Calculated properties

1. tetragonal Sc4RuCo intermetallic [I422]: PET-OMat-S (machine-learned potential) heat of formation -0.3 eV/atom
2. rhombohedral rubidium niobium vanadium chloride Rb2Nb6VCl18 [R-3]: r²SCAN+U heat of formation -1.7 eV/atom
3. TaSiCSn [R3m]: TM heat of formation 0.6 eV/atom
4. trigonal calcium magnesium phosphide CaMg5P4 [P-3m1]: HSE06 heat of formation -0.9 eV/atom
5. tetragonal Ti3Ni2Al intermetallic [P4/mmm]: r²SCAN+rVV10 heat of formation -0.4 eV/atom
6. orthorhombic FeSiO3 [Pbca]: RPBE heat of formation -1.9 eV/atom; vs experimental value: formation enthalpy -2390.4 kJ/mol for Fe2Si2O6 (ferrosilite, 298 K)
7. rhombohedral cobalt nickel silicide Co3NiSi4 [R3]: r2SCAN heat of formation -0.5 eV/atom
8. monoclinic Ag4ICl8 [C2/m]: r²SCAN+rVV10 heat of formation -0.5 eV/atom